| Crystal | Symmetry | Functional | Net moment per formula unit [μB] |
|---|---|---|---|
| Sn3Sb5 | R-3m | r2SCAN meta-GGA | 0.00 |